Computed values

With HISS+SOC, we obtain for MoNb2W3 (space group P4/mmm) a unit cell volume of 97.66 Å³ and a number of formula units Z of 1.